Calculations on Na2ErBiS4 (space group P2/m) with hybrid DFT (HSE06) (remark: 4f levels left out) yield a calculated lowest direct bandgap of 2.90 eV.

With HSE06+D3, we obtain for Cs2CuNbSe4 (space group Fddd) a calculated lowest direct bandgap of 2.95 eV.

With hybrid DFT (HSE06), we obtain for Na$_{3}$V(BO$_{3}$)(PO$_{4}$) (space group P2$_{1}$/m) a calculated lowest direct bandgap of 3.36 eV.

Calculations on Ca2BeSb2 (space group I-42d) with hybrid DFT (HSE06) yield a calculated lowest direct bandgap of 1.10 eV and a calculated E$_{g}$^SOC of 0.51 eV.

Calculations on NbSeF$_{9}$ (space group R3) with hybrid DFT (HSE06) yield a calculated lowest direct bandgap of 7.05 eV.

With hybrid DFT (HSE06), we obtain for Ba$_{3}$ZnRu$_{2}$O$_{9}$ (space group P6$_{3}$/mmc) a calculated lowest direct bandgap of 2.71 eV.

With hybrid DFT (HSE06), we obtain for RuPSe (space group P2$_{1}$/c) a calculated lowest direct bandgap of 1.49 eV.

Calculations on La2MnCrO6 (space group P-1) with hybrid DFT (HSE06) yield a calculated lowest direct bandgap of 2.73 eV.

Calculations on TaS$_{3}$ (space group P2$_{1}$/m) with hybrid DFT (HSE06) yield a calculated lowest direct bandgap of 0.74 eV, a calculated E$_{g}$^SOC of 0.49 eV and a calculated lowest direct bandgap including spin-orbit interaction of 0.72 eV. As measured, TaS3 (orthorhombic, C2221) has a band gap of 0.11 eV (charge-density-wave (Peierls) gap 2Δ, below the Peierls transition, magnetic susceptibility vs temperature). As measured, TaS3 (phase not stated) has an optical gap of 0.16 eV (charge density wave state, full gap 2Delta, optical conductivity).

Calculations on Sr$_{3}$SnH$_{2}$ (space group Cmcm) with hybrid DFT (HSE06) yield a calculated lowest direct bandgap of 0.56 eV and a calculated E$_{g}$^SOC of 0.52 eV.

With hybrid DFT (HSE06), we obtain for Na$_{2}$LiCaCuMo$_{3}$O$_{12}$ (space group Ibca) a calculated lowest direct bandgap of 2.39 eV and a calculated E$_{g}$^SOC of 2.37 eV.

Calculations on CuMgP$_{2}$O$_{7}$ (space group P$\bar{1}$) with DFT (r2SCAN) yield a calculated lowest direct bandgap of 1.77 eV.